DFT results

baylissite (K2Mg(CO3)2·4H2O), (10-1) face, H-terminated, with H, O2H2, O and KC beneath by r2SCAN+rVV10 -> E_surf 0.4 J/m2
Bi2OS2 in Cmc21, (150) surface, ending in half a plane of O2S2 over Bi by r2SCAN -> E_surf 0.4 J/m2
YScSb (100) in P4/nmm, 8.6 Å thick layer by HSE03 (remark: doubtful: it includes the strain energy of another functional's geometry) -> E_surf 1.2 J/m2
Ge2O3F2 (110) in P-1, O-terminated, with F (out of GeF), a half layer of F, Ge (out of GeF), Ge, O and O beneath by r2SCAN -> E_surf 0.5 J/m2